Computed values

* sodium strontium bismuth oxide (NaSr3BiO6) in #167: DFT-HSE06 theoretical bandgap 3.53 eV
* α-Zn2V2O7: DFT-r2SCAN theoretical Eg (direct) 2.899 eV
* barium strontium bromide (Ba2SrBr6) in #189: DFT-PBEsol volume per atom 31.1 Å³ per atom
* rock-salt YSe in Fm-3m, -0.8% uniaxial strain along [001]: DFT (LDA) electronic density of states near the Fermi level (within about 0.2 eV) 0.472 states/eV per atom, Fermi velocity averaged over the Fermi surface 8.738 10⁵ m/s, ΔE vs. the undeformed cell 0.996 meV per atom, uniaxial stress (tension positive) -1.857 GPa
* BaCuTe2O7 (010) surface in #40, outermost layer a half-occupied layer of O, subsurface O: DFT-r2SCAN theoretical surface gap 1.48 eV
* monoclinic Pt3Si (010) surface, thickness t = 3.9 Å: DFT-r2SCAN electronic density of states near the Fermi level (within about 0.2 eV) 0.642 states/eV per atom
* potassium sodium tin phosphide (K3Na2SnP3) in #64, Sb at the Sn position (Sb_{Sn}), in the growth limit that most favours this defect: r²SCAN+rVV10 with HSE06 band edges formation energy (charge +1, Fermi level at VBM) 0.18 eV
* ordered Mg0.5Zn0.5O in #186: TPSSh theoretical bandgap 2.67 eV; vs lab value: Mg0.5Zn0.5O (alloy): band gap 4.5 eV (film)
* rock-salt RbBr (100) surface: DFT-r2SCAN specific surface energy 0.12 J m⁻²
* francium gallium iodide (FrGa3I8) in #12: r²SCAN+rVV10 volume per atom 45.6 Å³ per atom
* intermetallic ZrCu2Zn in #216: DFT-r2SCAN intraband plasma frequency 4.07 eV, Fermi velocity vF (rms) 5.30 ×10⁵ m/s, ρλ 16.3 ×10⁻¹⁶ Ω m²
* ScPt(111)/Rb2O(111) junction: r²SCAN+rVV10 (remark: this method failed a lab check: work of separation) work of separation 1.74 J m⁻²
* CaNbF7 in P21/m: DFT-r2SCAN Nb–F nearest-neighbor distance 1.91 Å, Ca–F nearest-neighbor distance 2.31 Å
* SnPbC3Si3 in #6: DFT-HSE06 theoretical bandgap 0.00 eV
* Na2Tl2P2S6 in #12: r²SCAN+rVV10 shifted to the HSE06 gap theoretical absorption onset relative to the band gap 0.54 eV, photon energy hν at the 10 per micron onset of direct absorption 3.51 eV, 589 nm absorption coefficient due to k-conserving transitions 0.00 per μm, ideal PCE at 0.5 μm absorber thickness (direct transitions only) 3.6 %
* rock-salt InN in #225, hole transport: HSE06 + spin-orbit coupling maximum power factor divided by relaxation time at 300 K 160 ×10¹⁰ W/(m K² s), maximum power factor divided by relaxation time at 600 K 270 ×10¹⁰ W/(m K² s), maximum power factor divided by relaxation time at 900 K 340 ×10¹⁰ W/(m K² s)
* MnFe4Ni3 in Pmm2: AM05 (remark: doubtful) theoretical bandgap 0.00 eV
* Al(111)/BaMg2Sb2(0001) junction: r²SCAN+rVV10 (remark: this method failed a lab check: work of separation) work of separation 0.878 J m⁻²
* Sr8Cr3N8 in C2/m: DFT-r2SCAN B/G ratio 1.79, longitudinal sound velocity vL 4.99 km/s, transverse speed of sound 2.82 km/s, mean sound speed 3.14 km/s, Debye temperature (ΘD) 348 K, minimum lattice contribution to the thermal conductivity 0.82 W/mK
* α-GeTe, N at the Te position (N_{Te}): DFT-HSE06 acceptor level (0/-) above Ev 0.00 eV, acceptor level (0/-) below Ec 0.73 eV
* Tb4Rh7Sb6 in Im-3m: DFT-r2SCAN ε2^inter(0.5 eV) 37, ε2^inter(0.75 eV) 37, ε2^inter(1 eV) 27, ε2^inter(1.25 eV) 28, ε2^inter(1.5 eV) 23, ε2^inter(2 eV) 19
* intermetallic Nb2Mo in #139: DFT-PBEsol lowest optical-branch frequency at the BZ center (negative for an imaginary mode) 188.7 cm^-1, phonon contribution to the basal-plane electrical resistivity at 300 K 7.655 μΩ-cm, c-axis ρe-ph at 300 K 9.774 μΩ-cm, electron-phonon interaction constant lambda 0.502, electronic mean free path ℓ at 300 K 7.996 nm
* barium strontium calcium germanide (BaSrCa2Ge2) in #31: DFT-PBEsol volume per atom 30.9 Å³ per atom
* Pb2BiTe2Se2 in #12: r²SCAN+rVV10 bulk modulus K 36 GPa